First-principles data

1. trigonal CoPt (space group P-3m1), at the lattice parameters of CoNi: PBEsol+DMFT largest persistent d-electron local moment in the paramagnet 0.755 Bohr magnetons, maximum instantaneous local moment of a d shell 1.580 Bohr magnetons, mass enhancement m*/m 1.859
2. hexagonal Y<sub>3</sub>Mg<sub>3</sub>PtCu<sub>2</sub> (space group P-62m): DFT-r2SCAN (remark: metallic, and in good metals electrons carry most of the heat) bulk modulus divided by modulus of rigidity 3.66, P-wave velocity V<sub>P</sub> 4.07 km/s, S-wave velocity V<sub>S</sub> 1.82 km/s, average sound velocity 2.06 km/s, Debye temperature (Θ<sub>D</sub>) 220 K, κ<sub>ph</sub>,min 0.56 W/(m·K)
3. η-Nb<sub>3</sub>Fe<sub>3</sub>N: DFT-r2SCAN 1D u<sub>rms</sub>(Nb) at 298 K 0.061 Å, 1D u<sub>rms</sub>(Fe) at 298 K 0.063 Å, 1D u<sub>rms</sub>(N) at 298 K 0.062 Å
4. MgRuGa (space group Pmmm): DFT-r2SCAN reflectivity (450 nm) 34 %, reflectivity (550 nm) 43 %, reflectivity (633 nm) 50 %, reflectivity (650 nm) 52 %